r²SCAN gives Fe68B14Ga12Zr6 metallic glass (remark: a learned potential made the glass) a ρ of 7.416 g cm⁻³ and a ΔE_f of -0.029 eV/atom.
r²SCAN+rVV10 predicts that a-Ta2O5-HfO2 (molar ratio 83.5:16.5) (remark: a learned potential made the glass) has a ρ of 7.700 g cm⁻³, a Young's modulus of 100.585 GPa, an average coordination number of the cations of 5.698, a mean bond length of 1.975 Å and a ΔE_f of -3.076 eV/atom.
r²SCAN+rVV10 gives a-SiO2-Li2O-TiO2 (molar ratio 92.3:2.6:5.1) (remark: a learned potential made the glass) a ρ of 2.281 g cm⁻³, a Young's modulus of 66.733 GPa, an average coordination number of the cations of 4.019, a mean bond length of 1.651 Å and a ΔE_f of -2.966 eV/atom.
r²SCAN+rVV10 predicts that a-Nb2O5-TiO2-WO3-ZrO2 (molar ratio 23.5:34.6:22.2:19.8) (remark: a learned potential made the glass) has a ρ of 4.672 g cm⁻³, a Young's modulus of 74.993 GPa, an average coordination number of the cations of 5.567, a mean bond length of 1.958 Å and a ΔE_f of -2.926 eV/atom.
r²SCAN+rVV10 predicts that a-HfO2-SrO (molar ratio 70:30) (remark: a learned potential made the glass) has a ρ of 7.74 g cm⁻³.
r²SCAN+U gives NiGaO3 (space group No. 161) a mass density of 6.24 g cm⁻³, an E_hull (compound itself excluded from the hull) of 82 meV per atom and a Fermi-level density of states of 0.15 per eV per atom.
r²SCAN+rVV10 gives ordered Hg2GaTe3I0.5Br0.5 (space group No. 6) a mass density of 6.60 g cm⁻³, an E_hull (compound itself excluded from the hull) of 29 meV per atom and a cohesive energy of the solid of 2.25 eV/atom.
r²SCAN+rVV10 gives Sn6SiO8 (space group No. 216) a mass density of 5.30 g cm⁻³, an E_hull (compound itself excluded from the hull) of 67 meV per atom and a cohesive energy of the solid of 4.94 eV/atom.